Calculated properties

SrTm2O4 (Pnma), at 300 K / r2SCAN meta-GGA / median group speed of heat-carrying modes in the direction of poorest heat conduction: 2.1 km/s / median heat-carrier lifetime in the least thermally conductive direction: 20 ps
Bi₂IO₄Tb (No. 123), 300 K / r2SCAN meta-GGA / median group speed of heat-carrying modes in the direction of poorest heat conduction: 1.5 km/s / median heat-carrier lifetime in the least thermally conductive direction: 39 ps
CuS2O7 (P-1), at 300 K / r2SCAN meta-GGA / median group speed of heat-carrying modes in the direction of poorest heat conduction: 1.5 km/s / median heat-carrier lifetime in the least thermally conductive direction: 3.8 ps
InOCl (Pmmn), at 300 K / r2SCAN+rVV10 / median group speed of heat-carrying modes in the direction of poorest heat conduction: 1.2 km/s / median heat-carrier lifetime in the least thermally conductive direction: 47 ps
Ba₅PtSe₄ (No. 139), 300 K / r2SCAN+rVV10 / κ-weighted median phonon group velocity for transport along the most conductive direction: 1.2 km/s / median phonon lifetime (heat-carrying modes, κ_max direction): 14 ps
InS (No. 194), 600 K / r2SCAN+rVV10 / κ-weighted median phonon group velocity for transport along the most conductive direction: 1.5 km/s / median phonon lifetime (heat-carrying modes, κ_max direction): 14 ps
ordered Hg₀.₅Zn₀.₅S (No. 115), 300 K / r2SCAN meta-GGA / κ-weighted median phonon group velocity for transport along the most conductive direction: 1.7 km/s / median phonon lifetime (heat-carrying modes, κ_max direction): 4.7 ps
C₂LaNaO₆ (No. 26), 300 K / r2SCAN meta-GGA / v_median of heat-carrying phonons: 2.6 km/s